Simulation summary

With r2SCAN+rVV10, we obtain for Ge2SiAs3 (C2/m) an As 4p PDOS per atom integrated over occupied states of 3.4 and a DOS-weighted average of E − E_VBM over occupied As 4p states of -3.32 eV.
Calculations on K3La2PaSe6 (C2/m) with r2SCAN+rVV10 yield a K 3p PDOS per atom integrated over occupied states of 6.0, a centroid of the occupied K 3p PDOS (EF = 0) of -15.40 eV, a La 5d PDOS per atom integrated over occupied states of 1.8, a La 4f PDOS per atom integrated over occupied states of 0.2, a centroid of the occupied La 4f PDOS (EF = 0) of -3.28 eV and a Pa 6d PDOS per atom integrated over occupied states of 2.3.
With r2SCAN meta-GGA, we obtain for La2V3Ge4 (P21/c) a La 5d PDOS per atom integrated over occupied states of 2.4, a centroid of the occupied La 5d PDOS (EF = 0) of -2.73 eV, a La 4f PDOS per atom integrated over occupied states of 0.2, a centroid of the occupied La 4f PDOS (EF = 0) of -1.59 eV, a V 3d PDOS per atom integrated over occupied states of 3.8 and a centroid of the occupied V 3d PDOS (EF = 0) of -1.44 eV.
Calculations on KCd2IO6 (R3) with r2SCAN meta-GGA yield a K 3p PDOS per atom integrated over occupied states of 6.0, a DOS-weighted average of E − E_VBM over occupied K 3p states of -11.11 eV, a Cd 4d PDOS per atom integrated over occupied states of 9.9, a DOS-weighted average of E − E_VBM over occupied Cd 4d states of -6.40 eV, an I 5p PDOS per atom integrated over occupied states of 1.4 and a DOS-weighted average of E − E_VBM over occupied I 5p states of -5.79 eV.